Computed values

| Formula | Symmetry | System | Method | Remark | Midgap formation energy [eV] |
|---|---|---|---|---|---|
| S2Se4W3 | No. 187 | selenium vacancy, 2g (0, 0, 0.4), in the defect's most favourable growth limit | r2SCAN+rVV10 with HSE06 band edges | The perfect crystal gains by a distortion that a defect or a carrier set off in another calculation, so it is probably unstable at 0 K, and these numbers are for the undistorted form | 1.93 |
| OTeZr | No. 129 | zirconium self-interstitial, Δμ at the growth limit of lowest defect ΔH_f | r2SCAN+rVV10 with HSE06 band edges | further charges may be stable | 2.52 |
| MgHg3S4 | P-43m | Al on Mg's site, in the growth that favours it most | r2SCAN+rVV10 with HSE06 band edges | further charges may be stable | -0.63 |
| two-layer pseudowollastonite (CaO3Si) | - | phosphorus on the silicon site, at (0, 0.84, 0.25), Wyckoff 4e, for the growth condition that minimizes the defect's E_f | r2SCAN with HSE06 band edges | - | 0.09 |
| CuAu-ordered In0.5Al0.5As | No. 115 | tin on the indium site, Δμ at the growth limit of lowest defect ΔH_f | r2SCAN+rVV10 with HSE06 band edges | - | 0.13 |
| Ga3AlP4 | I-42m | Ga on Al's site, in the growth that favours it most | r2SCAN with HSE06 band edges | - | -0.01 |
| enargite-type Cu3PS4 | - | erbium on the copper site, Wyckoff site 2a, (x, y, z) = (0, 0.15, 0), atomic chemical potentials minimizing the defect formation energy | r2SCAN with HSE06 band edges | - | 3.46 |
| I2O6Pd | No. 61 | interstitial copper atom, chemical potentials set by the host's decomposition products | r2SCAN+rVV10 with HSE06 band edges | - | 2.62 |